Zn2TaN3 (Cmc21) by DD-r2SCANH with spin-orbit coupling => DD-r2SCANH minimum direct gap minus fundamental gap 0.06 eV